Computed values

With r2SCAN, we obtain for a (001)-oriented surface of Ce4Tm11S22 [C2/m, no. 12] (top layer S, then S) a workfunction of 4.3 eV.

Calculations on a (101)-oriented surface of NdMn2Si2 [I4/mmm, no. 139] (top layer a half layer of Nd, then Mn) with r2SCAN yield a workfunction of 3.1 eV.

With r2SCAN, we obtain for a (10-10)-oriented surface of SrPtAl2 [R-3m, no. 166] (9.9 Å slab) a workfunction of 3.1 eV.

With HSE06, we obtain for the (110) surface of RhCo [I41/amd] (5.1 Å film) a workfunction of 4.3 eV.

With r2SCAN, we obtain for a (110)-oriented surface of BaRuZn2Ga [P4/mmm, no. 123] (top layer 2 Zn, then BaRuGa) a workfunction of 3.8 eV.

Calculations on a (121)-oriented surface of ScZr2Ni4Si4 [Immm, no. 71] (top layer Ni, then Si) with r2SCAN yield a workfunction of 4.3 eV.

Calculations on a (0001)-oriented surface of Mg2ScPd2 [P-3m1, no. 164] (11.0 Å slab) with TM yield a workfunction of 3.5 eV.

Calculations on the (310) surface of YNi4Cu8 [I4/mmm] (no spin) with r2SCAN yield a workfunction of 4.4 eV.

Calculations on a (11-20)-oriented surface of Ba4Rh2AuZn [P-6m2, no. 187] (6.8 Å slab) with r2SCAN yield a workfunction of 2.5 eV.

Calculations on a (11-20)-oriented surface of SiB4CP4 [R3m, no. 160] with r2SCAN yield a workfunction of 5.3 eV.

With HISS, we obtain for a (10-11)-oriented surface of CuGaSn [R-3m, no. 166] (11.0 Å slab) a workfunction of 4.5 eV.

Calculations on the (10-10) surface of BaLaZn2Ge2 [P-3m1] (ending in half a plane of BaLa over ZnGe) with r2SCAN yield a workfunction of 1.7 eV.

Calculations on a (100) film of Zr2AlSi2 (about 8 Å thick (on the ordered crystal's own axes), with Ga for the outermost Al) with r2SCAN yield a workfunction of 4.1 eV.

Calculations on a (100)-oriented surface of Cd4SnSe5 [I4/mmm, no. 139] (6.0 Å slab) with HSE06 yield a workfunction of 4.5 eV.

Calculations on a (201)-oriented surface of Y3ZrZn4 [P4/mmm, no. 123] (top layer a half layer of Y, then Zn, Y, Zn and Zr) with r2SCAN yield a workfunction of 3.4 eV.

With HSE06, we obtain for a (100)-oriented surface of RhGa3 [P42/mnm, no. 136] (6.5 Å slab) a workfunction of 4.3 eV.

With r2SCAN, we obtain for a (111)-oriented surface of inverse perovskite Yb3SnO (top layer a half layer of O, then Yb3Sn) a workfunction of 3.5 eV.

With r2SCAN, we obtain for a (0001)-oriented surface of LaCu2 [P6/mmm, no. 191] (top layer 2 Cu, then La) a workfunction of 4.3 eV.

Calculations on a (001)-oriented surface of Mn2ZnSn [Cmcm, no. 63] with r2SCAN+rVV10 yield a workfunction of 4.1 eV.

Calculations on a (100)-oriented surface of Ni2NbAl [Fm-3m, no. 225] (top layer NbAl, then 2 Ni) with r2SCAN yield a workfunction of 4.2 eV.

With r2SCAN+rVV10, we obtain for a (01-11)-oriented surface of hexagonal Sb2Te [P-3m1, no. 164] a workfunction of 4.3 eV.

Calculations on a (211)-oriented surface of Zr3Ge2 [P4/mbm, no. 127] with r2SCAN yield a workfunction of 3.7 eV.

With r2SCAN, we obtain for the (110) surface of Nb4P3 [I-43d] a workfunction of 3.5 eV.

Calculations on a (116)-oriented surface of Mn2Co7Ge3 [I4/mmm, no. 139] with r2SCAN yield a workfunction of 4.6 eV.

Calculations on a (11-20)-oriented surface of PdPt3Pb4 [P-3m1, no. 164] with r2SCAN yield a workfunction of 4.3 eV.

Calculations on a (0001)-oriented surface of six-layer hexagonal barium ruthenium trioxide (top layer 3 O, then Ba) with r2SCAN yield a workfunction of 4.1 eV.

With r2SCAN, we obtain for a (101)-oriented surface of Sr3Cd8Ge4 [I4/mmm, no. 139] (top layer a half layer of Sr, then Cd and Cd) a workfunction of 3.4 eV.

Calculations on a (100)-oriented surface of MgRh3Al2 [P4/mmm, no. 123] (top layer 3 Rh, then MgAl2) with r2SCAN yield a workfunction of 4.1 eV.

Calculations on the (112) surface of LaRhC2 [P41] (ending in C over C and LaC2) with r2SCAN yield a workfunction of 3.1 eV.

Calculations on the (001) surface of Mo2RhIr [Pmm2] (ending in Rh over Mo) with r2SCAN yield a workfunction of 4.8 eV.

With r2SCAN+rVV10, we obtain for a (105)-oriented surface of Ta2WSi6 [I4/mmm, no. 139] a workfunction of 4.8 eV.

Calculations on a (10-11)-oriented surface of Ta6Zn7 [R-3m, no. 166] (top layer a half layer of Zn, then 2 Zn) with r2SCAN yield a workfunction of 4.5 eV.